Computed values

| Formula | Space group | Functional | Result |
|---|---|---|---|
| CdHfMoO6 | P312 | LDA+U | conventional cell volume 110.4 Å³; number of formula units Z 1 |
| SrMgSi4 | P6/mmm | DFT-r2SCAN | conventional cell volume (Z = 1) 117.2 Å³ |
| VInO2 | R-3m | HISS | conventional cell volume (hexagonal axes) 153.7 Å³; number of formula units Z 3 |
| Tl2MnZr2S6 | C2/m | r2SCAN+rVV10 | conventional cell volume (22 atoms) 536.1 Å³ |
| AgAuInBS4 | I-4 | PET-MAD-S 1.6 (machine-learned potential) | conventional cell volume 318.9 Å³; number of formula units Z 2 |
| LuNiF5 | C2/c | PET-OMat-S (machine-learned potential) | conventional cell volume 392.5 Å³; number of formula units Z 4 |
| ScInO3 | R32 | DFT-r2SCAN | conventional cell volume (hexagonal axes) 367.3 Å³; number of formula units Z 6; volume per atom 12.24 Å³ |
| Zr8TiO | C2/m | DFT-r2SCAN | conventional cell volume 416.0 Å³; number of atoms in the cell 20; volume per atom 20.80 Å³ |
| Ti4Co | I4/m | DFT-PBEsol | conventional cell volume 147.7 Å³; number of atoms in the cell 10 |
| ZnP2 | P41212 | r2SCAN+rVV10 | conventional cell volume (Z = 8) 466.8 Å³ |
| Hf4GeC2Bi | P-6m2 | DFT-r2SCAN | conventional cell volume 135.8 Å³; number of formula units Z 1 |
| Ag2BiTeI3 | Pm | r2SCAN+D4 | conventional cell volume 259.3 Å³; number of atoms in the cell 7; volume per atom 37.04 Å³ |
| RbKCl2 | P4/mmm | PBE+D3(BJ) | conventional cell volume 133.6 Å³; number of formula units Z 1 |
| (N3S4)(Br3) | P21/m | r2SCAN+D4 | conventional cell volume 509.8 Å³; number of formula units Z 2 |
| HfZrTiN2 | Cm | DFT-PBEsol | conventional cell volume 259.9 Å³; number of formula units Z 4; volume per atom 12.99 Å³ |
| NaGdI4 | P2/m | DFT-HSE06 | conventional cell volume 260.4 Å³; number of atoms in the cell 6 |